First-principles data

We ran r²SCAN+U on KFeO2 (R32) and found that its net magnetic moment is 0.00 μB per formula unit.

We ran r²SCAN+rVV10 on Cs12Sn2Sb6O (P-3m1) and found that its net magnetic moment is 0.00 μB per formula unit.

We ran r²SCAN+rVV10 on Pb2SeI2 (R-3m) and found that its net magnetic moment is 0.00 μB per formula unit.

We ran r²SCAN+U on BiVO3 (Cc) and found that its net magnetic moment is 0.00 μB per formula unit.

We ran hybrid DFT (HSE06) on chalcopyrite ZnGeAs2 (I-42d) and found that its net magnetic moment is 0.00 μB per formula unit.

When Mn6GeSi (P4/mmm) is calculated with DFT (r2SCAN), the net magnetic moment is 0.26 μB per formula unit.

When Rb2LiCoF6 (R-3m) is calculated with r²SCAN+U (remark: the magnetic order is undecided), the net magnetic moment is 0.00 μB per formula unit.

We ran DFT (r2SCAN) on SrZr4CN4 (R-3m) and found that its net magnetic moment is 0.00 μB per formula unit.

We ran hybrid DFT (HSE06) on Sr2SnO4 (Cmce) and found that its net magnetic moment is 0.00 μB per formula unit.

We ran DFT (PBEsol) on GdSbSO2 (Cm) (remark: another spin order may be lower) and found that its net magnetic moment is 7.0 μB per formula unit.

We ran AM05 on HfMoWTiO8 (Pm) (remark: another spin order may be lower) and found that its net magnetic moment is 1.48 μB per formula unit.

We ran r²SCAN+rVV10 on ThAlB (P63/mmc) and found that its net magnetic moment is 0.00 μB per formula unit.

We ran DFT (PBEsol) on Lu2FeAlO6 (I4/m) (remark: not the ground state) and found that its net magnetic moment is 3.09 μB per formula unit.

When Pt4Ni3Sn (I4/mmm) is calculated with AM05, the net magnetic moment is 1.95 μB per formula unit.

We ran DFT (r2SCAN) on Ta2AlCo5 (C222) (remark: another spin order may be lower) and found that its net magnetic moment is 3.61 μB per formula unit.

We ran r²SCAN+rVV10 on beta-BaZr(PO4)2 and found that its net magnetic moment is 0.00 μB per formula unit.

We ran DFT (PBEsol) on RbCd2Sb2 (I4/mmm) and found that its net magnetic moment is 0.00 μB per formula unit.

We ran PBE0 on monoclinic tridymite (SiO2) (Cc) and found that its net magnetic moment is 0.00 μB per formula unit.

We ran DFT (r2SCAN) on GdMg6Pt3 (P63/m) and found that its net magnetic moment is 0.00 μB per formula unit.

We ran DFT (r2SCAN) on Li2BeSi5N8 (P1) and found that its net magnetic moment is 0.00 μB per formula unit.

When Fe2S3 (R-3) is calculated with DFT (PBEsol) (remark: another spin order may be lower), the net magnetic moment is 1.75 μB per formula unit.

We ran DFT (r2SCAN) on Sc3NiAl3Ge2 (P-62m) and found that its net magnetic moment is 0.00 μB per formula unit.

We ran DFT (r2SCAN) on Sc2Ta2N (R-3m) and found that its net magnetic moment is 0.00 μB per formula unit.

When MnRu3As8 (P2/m) is calculated with DFT (r2SCAN), the net magnetic moment is 0.00 μB per formula unit.